Simulation summary

crystal & space group & method & remark & net magnetic moment [μB/formula unit] \\
\hline
CrZr$_{2}$NbN$_{4}$ & C2/m, No. 12 & r²SCAN & another spin order may be lower & 2.55 \\